Computed values

Within PET-OMat-S (machine-learned potential), SrAg2AuGa4 (I4/mmm) is found to have a volume of the unit cell of 698.9 Å³ and a number of atoms in the cell of 32.

NdNi2P2 (I4/mmm) was studied in r2SCAN, where its volume of the unit cell equals 147.6 Å³ and its number of atoms in the cell equals 10.

Ca4BiI5 (C2/m) was studied in HSE06, where its volume of the unit cell equals 804.8 Å³ and its number of atoms in the cell equals 20.

Within r2SCAN+rVV10, Ti6HCl12 (R-3) is found to have a volume of the unit cell (hexagonal axes, Z = 3) of 1114 Å³ and a volume per atom of 19.54 Å³.

KNaVO3 (C2/c) was studied in PBE+U, where its volume of the unit cell (Z = 4) equals 350.4 Å³.

InBN2 (P-4m2) was studied in PBEsol, where its volume of the unit cell equals 39.64 Å³ and its number of formula units Z equals 1.

ScC2 (C2/m) was studied in HSE06, where its volume of the unit cell equals 132.9 Å³ and its number of formula units Z equals 4.

Within LAK, Pb2Sn2STe3 (P4mm) is found to have a volume of the unit cell (8 atoms) of 285.3 Å³.